Calculated properties

Calculations on Ba2Ag5BiSe3S3 in Cm with PET-MAD-S 1.6+D3(BJ) (machine-learned potential) yield a conventional cell volume (28 atoms) of 684.3 Å³ and a volume per atom of 24.44 Å³.
With DFT-PBEsol, we obtain for Hf2ZrTiN4 in Cmmm a conventional cell volume (16 atoms) of 175.6 Å³.
With DFT (r2SCAN), we obtain for YCo3Ga2 in P-62m a conventional cell volume (18 atoms) of 270.4 Å³.
With HSE06+D3, we obtain for Be3Te8SeO16F12 in Pm a conventional cell volume (Z = 1) of 568.8 Å³ and a volume per atom of 14.22 Å³.
Calculations on ZrSb in Fm-3m with PET-OMAD-S (machine-learned potential) yield a conventional cell volume of 192.6 Å³ and a number of formula units Z of 4.
Calculations on Sc2CF2 in R-3m with HSE06+D3 yield a conventional cell volume (hexagonal axes, Z = 3) of 199.1 Å³.
Calculations on Mg2MnCrO6 in P1 with r2SCAN+U yield a conventional cell volume of 97.40 Å³ and a number of atoms in the cell of 10.
With DFT-PBEsol, we obtain for Fr4CuBr3 in Cmmm a conventional cell volume (Z = 2) of 782.0 Å³.
Calculations on RuCuAl4 in P4/mmm with MACE-MPA-0 (machine-learned potential) yield a conventional cell volume of 99.58 Å³, a number of atoms in the cell of 6 and a volume per atom of 16.60 Å³.
Calculations on ordered Sn0.2Ge0.2Si0.6 in Imm2 with GFN1-xTB (tight binding) yield a conventional cell volume of 481.9 Å³ and a number of atoms in the cell of 20.
Calculations on Cr2V4O13 in Fmmm with PBE+U yield a conventional cell volume of 907.4 Å³ and a number of atoms in the cell of 76.
With vdW-DF3-opt2, we obtain for Ti2W in C2/m a conventional cell volume (12 atoms) of 195.6 Å³.
With DFT (r2SCAN), we obtain for Ga2Al6N6AsP in Cm a conventional cell volume (32 atoms) of 413.4 Å³.
With SevenNet-l3i5 (machine-learned potential), we obtain for Y6Al2O in Fm-3m a conventional cell volume (36 atoms) of 875.0 Å³.
Calculations on CdAlSbTe in R3m with hybrid DFT (HSE06) yield a conventional cell volume (hexagonal axes, 12 atoms) of 383.6 Å³.
Calculations on CaZn4O5 in P3m1 with DFT (r2SCAN) yield a conventional cell volume (Z = 2) of 256.4 Å³.